Computed values

We ran MACE-MPA-0 (machine-learned potential) on cubic ZnCu₄Hf in F-43m, no. 216 and found that its lowest q = 0 optical phonon frequency ν_opt (minus sign if imaginary) is 83.65 cm-1. We ran DFT-HSE06 on rhombohedral SmNaSe₂ in R-3m, no. 166 and found that its net magnetization is 1.2 μB per atom. We ran HSE06 + SOC on p-type carriers in monoclinic Ca₂Sb₂S₅ in P2₁/c, no. 14 and found that its maximum power factor per unit relaxation time (PF/τ) at 300 K is 7.7 ×10¹⁰ W/(m K² s), its maximum power factor per unit relaxation time (PF/τ) at 600 K is 16 ×10¹⁰ W/(m K² s) and its maximum power factor per unit relaxation time (PF/τ) at 900 K is 26 ×10¹⁰ W/(m K² s). When monoclinic C₃H₁₈ClLaNO₁₃P₃ in Cc, no. 9 is calculated with r2SCAN+rVV10, the average QTAIM atomic volume of N is 8.4 Å^3, the average QTAIM atomic volume of H is 3.2 Å^3, the average QTAIM atomic volume of La is 17.8 Å^3, the average QTAIM atomic volume of C is 9.6 Å^3, the average QTAIM atomic volume of P is 3.4 Å^3 and the average QTAIM atomic volume of O is 17.1 Å^3. When the (001) surface of AlTaO4 in Pbcn (ending in 2 O over AlTa) is calculated with DFT-r2SCAN, the surface energy γ is 1.4 J m-2. We ran r2SCAN+rVV10 on C20H10Cl2N2O2 in P-1 and found that its energy above the ground-state hull is 244 meV per atom, its E_coh per atom is 5.57 eV/atom and its ρ is 1.79 g/cm³. When monoclinic Na₃SbO₄ in P2/c, no. 13 is calculated with r2SCANh, of the electrons alone, at long wavelengths, the double refraction is 0.116 and the index of refraction is 1.703. We ran r2SCAN+rVV10 on triclinic C₁₄H₁₄F₂N₂NiO₁₀S₂ in P-1, no. 2 and found that its first-neighbor distance r(H–O) is 0.97 angstrom, its first-neighbor distance r(H–C) is 1.08 angstrom, its first-neighbor distance r(C–O) is 1.23 angstrom, its first-neighbor distance r(C–F) is 1.35 angstrom, its first-neighbor distance r(N–C) is 1.36 angstrom and its C–C nearest-neighbor distance is 1.38 angstrom. We ran r2SCAN+rVV10 with HSE06 band edges on the point defect Vac_I in trigonal SbI₃ (in equilibrium with the phases into which the crystal would decompose) and found that its defect formation energy ΔH_D,q (q = +1, E_F = E_V) is -0.14 eV and its defect formation energy ΔH_D,q (q = -1, E_F = E_V) is 2.33 eV. We ran DFT-r2SCAN on rhombohedral CuIrRhBa in R3m, no. 160 and found that its Cu-site V_zz is 5.21 ×10²¹ V/m², its η_Q(Cu) is 0.00, its unsigned quadrupole coupling constant (QCC) of Cu is 27.7 MHz and its highest NQR transition frequency for Cu is 13.9 MHz. When orthorhombic HfGe₂ in Cmcm, no. 63 (-4.5% biaxial strain in the (010) plane) is calculated with DFT-PBEsol, the lowest q = 0 optical phonon frequency ν_opt (minus sign if imaginary) is 83.50 cm-1. We ran DFT-HSE06 on a (0001)-oriented rhombohedral TaCu₃Te₃Se surface in R3m, no. 160 (terminated by Ta over 3 Te, from the bulk band edges) and found that its surface EA is 2.3 eV. When V6PtSi in Pm-3 is calculated with DFT-r2SCAN, the V 3d partial density of states at the Fermi level per eV per V atom is 1.57, the Pt 5d partial density of states at the Fermi level per eV per Pt atom is 0.43 and the Si 3p partial density of states at the Fermi level per eV per Si atom is 0.27. When monoclinic In₂PdSr₈ in C2/m, no. 12 is calculated with DFT-r2SCAN, the D(E_F) is 0.67 per eV per atom. When tetragonal Bi₄InAg₃Ba₂ in P-4m2, no. 115 is calculated with r2SCAN+rVV10, the Ba 5d partial density of states at the Fermi level per eV per Ba atom is 0.16, the Ag 4d partial density of states at the Fermi level per eV per Ag atom is 0.033, the In 5s partial density of states at the Fermi level per eV per In atom is 0.21, the In 5p partial density of states at the Fermi level per eV per In atom is 0.18, the Bi 6s partial density of states at the Fermi level per eV per Bi atom is 0.031 and the Bi 6p partial density of states at the Fermi level per eV per Bi atom is 0.28. When trigonal ScBiTeO₆ in P-31c, no. 163 is calculated with DFT-HSE06, the computed minimum direct energy gap is 3.47 eV, the computed energy gap including spin-orbit interaction is 3.10 eV and the computed minimum direct band gap with spin-orbit coupling is 3.10 eV. We ran DFT-r2SCAN on monoclinic ZnRh₆Co in C2/m, no. 12 and found that its ρλ product along the least favorable axis is 19.7 ×10⁻¹⁶ Ω m². When triclinic Li₃VP₂O₈ in P-1, no. 2 is calculated with r2SCAN+U, the ΔE to next VB (same spin) is 0.23 eV. When the (001) surface of CuAl3Te5 in P1 is calculated with r2SCAN+rVV10, the surface energy γ is 0.5 J m-2. When holes in InGaS2 in I4/mcm is calculated with HSE06 + SOC, the maximum power factor per unit relaxation time (PF/τ) at 300 K is 17 ×10¹⁰ W/(m K² s), the maximum power factor per unit relaxation time (PF/τ) at 600 K is 50 ×10¹⁰ W/(m K² s) and the maximum power factor per unit relaxation time (PF/τ) at 900 K is 79 ×10¹⁰ W/(m K² s). When monoclinic MoSnF₆ in C2/m, no. 12 is calculated with r2SCAN+U, the spontaneous magnetization is 0.16 T. We ran DFT-r2SCAN on BaCu2SiS4 in I222 and found that its frequency of the most intense IR-active phonon is 493 cm-1, its band strength A of the most intense IR absorption is 643 km/mol, its sum of IR intensities is 2227 km/mol and its highest LO frequency of the IR-active modes is 526 cm-1. When the point defect Vac_S in tetragonal CuLaOS in P4/nmm, no. 129 is calculated with r2SCAN with HSE06 band edges (remark: further charges may be stable), the charge-state transition level (0/2+) referenced to the VBM is 0.68 eV, the charge-state transition level (0/2+) under the CBM is 2.21 eV, the charge-state transition level (2-/0) referenced to the VBM is 2.52 eV and the charge-state transition level (2-/0) under the CBM is 0.37 eV. We ran DFT-r2SCAN on the Mössbauer hyperfine parameters of 193Ir in orthorhombic GaIrEr in Pnma, no. 62 and found that its δ_IS (Ir, rel. to Ir metal) is 1.34 mm/s. When SrLaRu2Ge2 in P4mm is calculated with DFT-r2SCAN, the computed band gap is 0.0 eV. When trigonal Zr₉Be₈PbSi₈Bi in P-3m1, no. 164 is calculated with DFT-r2SCAN, the mean atomic volume is 16 Å^3/atom. When Ru2ZrSn in Fm-3m is calculated with r2SCAN+rVV10, the enthalpy of formation is -0.7 eV/atom. We ran PET-OMAD-S (machine-learned potential) on Ti10CdIn in C2/m (-1% uniaxial strain along [100]) (remark: doubtful: it relaxed to a cell whose proportions differ from the given one's by over 8%; without LO-TO splitting) and found that its highest-frequency Γ mode without LO–TO splitting is 260 cm-1. We ran DFT-r2SCAN on trigonal ZrTlCsF₆ in P312, no. 149 and found that its Cs-site V_zz is 2.47 ×10²¹ V/m², its η_Q(Cs) is 0.00, its unsigned quadrupole coupling constant (QCC) of Cs is 0.205 MHz, its highest NQR transition frequency for Cs is 0.044 MHz, its Tl-site V_zz is 8.87 ×10²¹ V/m² and its η_Q(Tl) is 0.00. When triclinic V₂H₃P₄O₁₆ in P1, no. 1 is calculated with r2SCAN+U, the hole mass along an axis tilted 7° from [1−11] is 6.1 m₀, the hole band mass in a direction inclined at 28° to [100] is 14 m₀ and the hole mass along an axis tilted 12° from [111] is 40 m₀. We ran HSE06 + SOC on orthorhombic Ca₃GeO in Pnma, no. 62 and found that its intrinsic S_cc(900 K) is 22 μV K⁻¹. We ran r2SCAN with HSE06 band edges on the a-HfO₂–largely disordered TlZr interface, interfacial oxygen 7 nm⁻² (remark: a learned potential made the glass; doubtful) and found that its hole barrier height is 4.149 eV.